At the DFT-PBEsol level, Zr3PtRhPdAlIn2 (space group Pm) shows a conventional cell volume of 164.4 Å³ and a number of formula units Z of 1. At the DFT (LDA) level, Cs4Sn2Br3ClI4 (space group C2/m) shows a conventional cell volume (28 atoms) of 1154 Å³ and a volume per atom of 41.20 Å³. According to DFT (r2SCAN), Cu2BaAs2 (space group #129) has a conventional cell volume of 199.0 Å³ and a number of formula units Z of 2. According to MACE-MPA-0+D3(BJ) (machine-learned potential), Al4AsP3 (space group #215) has a conventional cell volume of 165.8 Å³, a number of formula units Z of 1 and a volume per atom of 20.73 Å³. At the optB88-vdW level, cubic ReO3 (space group #221) shows a conventional cell volume (Z = 1) of 53.16 Å³ and a volume per atom of 13.29 Å³. At the DFT (r2SCAN) level, gamma-Ni shows a conventional cell volume of 42.09 Å³ and a number of atoms in the cell of 4. According to DFT (r2SCAN), Ni2Pd2GeSi (space group #99) has a conventional cell volume of 78.29 Å³ and a number of atoms in the cell of 6. According to PET-OMAD-S (machine-learned potential), SnO2 (space group P42/nmc) has a conventional cell volume (Z = 2) of 68.59 Å³ and a volume per atom of 11.43 Å³. At the DFT (r2SCAN) level, CaB2O4 (space group #14) shows a conventional cell volume of 257.9 Å³, a number of atoms in the cell of 28 and a volume per atom of 9.210 Å³. According to r2SCAN+rVV10, Pb2TiZrO6 (space group Fm-3m) has a conventional cell volume of 524.4 Å³, a number of formula units Z of 4 and a volume per atom of 13.11 Å³. According to DFT (r2SCAN), Chevrel-phase Mo6SrS8 has a conventional cell volume (hexagonal axes) of 873.0 Å³, a number of formula units Z of 3 and a volume per atom of 19.40 Å³. At the SevenNet-0 (machine-learned potential) level, ZnGaScO4 (space group #160) shows a conventional cell volume (hexagonal axes) of 245.3 Å³ and a number of formula units Z of 3.